Simulation summary

| Crystal | Space group | Functional | Remark | Result |
|---|---|---|---|---|
| KSmP2S6 | P21 | r2SCAN | - | vibrational entropy (50 K) 34 J/(mol K); vibrational entropy (100 K) 99 J/(mol K); vibrational entropy (200 K) 209 J/(mol K); vibrational entropy (298 K) 290 J/(mol K); vibrational entropy (600 K) 450 J/(mol K); vibrational entropy (1000 K) 574 J/(mol K) |
| Y4RuTe3 | Cmmm | r2SCAN+rVV10 | - | energy above hull 75 meV/atom; cohesive energy 5.18 eV/atom; states at Fermi level 0.62 per eV per atom; unenhanced Sommerfeld coefficient 11.60 mJ/(mol K²); density 6.18 g/cm³; formation energy with spin-orbit coupling -1.221 eV/atom |
| tetragonal RhPt2Al3 | P4/mmm | r2SCAN | - | energy above hull 96 meV/atom; cohesive energy 5.63 eV/atom; states at Fermi level 0.34 per eV per atom; unenhanced Sommerfeld coefficient 4.74 mJ/(mol K²); density 11.33 g/cm³; formation energy with spin-orbit coupling -1.008 eV/atom |
| SiBOxNy glass (Si:B = 66:34, O:N = 61:39) | - | r2SCAN+rVV10 | a learned potential made the glass; the cells have voids | vibrational entropy at 300 K 1.40 k_B per atom; zero-point energy 116 meV/atom |
| rhombohedral YFe3 | R-3m | r2SCAN | - | energy above hull 28 meV/atom; cohesive energy 4.52 eV/atom; states at Fermi level 0.58 per eV per atom; unenhanced Sommerfeld coefficient 5.52 mJ/(mol K²); density 6.75 g/cm³ |
| CuSnF6 | P-1 | r2SCAN | - | vibrational entropy (50 K) 17.6 J/(mol K); vibrational entropy (100 K) 58.4 J/(mol K); vibrational entropy (200 K) 137.6 J/(mol K); vibrational entropy (298 K) 199.2 J/(mol K); vibrational entropy (600 K) 325.6 J/(mol K); vibrational entropy (1000 K) 424.0 J/(mol K) |
| monoclinic Cr3PdP4 | Pm | r2SCAN | - | energy above hull 80 meV/atom; cohesive energy 3.99 eV/atom; states at Fermi level 0.57 per eV per atom; unenhanced Sommerfeld coefficient 10.72 mJ/(mol K²); density 5.73 g/cm³ |
| tetragonal V2CoPt | P4/mmm | r2SCAN | - | energy above hull 63 meV/atom; cohesive energy 5.29 eV/atom; states at Fermi level 0.80 per eV per atom; unenhanced Sommerfeld coefficient 7.52 mJ/(mol K²); density 11.47 g/cm³; formation energy with spin-orbit coupling -0.358 eV/atom |
| rhombohedral Ti2V2C3 | R-3m | a learned potential, harmonic, at constant volume, without any electrons' part, on a structure that the potential relaxed and DFT didn't | - | harmonic heat capacity at 298 K by a learned potential 121.1 J/(mol K) |
| rhombohedral InZrS2 | R-3m | r2SCAN+rVV10 | - | energy above hull 43 meV/atom; cohesive energy 5.01 eV/atom; states at Fermi level 0.44 per eV per atom; unenhanced Sommerfeld coefficient 4.16 mJ/(mol K²); density 4.62 g/cm³ |
| cubic V4N | Pm-3m | PBEsol+DMFT | - | electronic heat capacity coefficient γ 20.385 mJ/(mol K²) |
| tetragonal Co2TiAl | P4/mmm | PBEsol+DMFT | - | electronic heat capacity coefficient γ 15.312 mJ/(mol K²) |
| orthorhombic AgAlSeTe | I212121 | PBEsol | - | lowest optical phonon at the zone centre (negative if imaginary) 23.88 cm⁻¹; mean linear thermal expansion coefficient at 300 K 4.711 10⁻⁶/K; mean Grüneisen parameter at 300 K 0.527; heat capacity at constant pressure at 300 K 93.80 J/(mol K); entropy at 298.15 K 160.44 J/(mol K) |
| trigonal ScMoSnN | P-3m1 | PBEsol+DMFT | - | electronic heat capacity coefficient γ 4.772 mJ/(mol K²) |
| CoNiAgSb4 | C2/m | PBEsol+DMFT | - | electronic heat capacity coefficient γ 11.438 mJ/(mol K²) |
| monoclinic Cr2Al9 | P21/c | PBEsol+DMFT | - | electronic heat capacity coefficient γ 26.69 mJ/(mol K²) |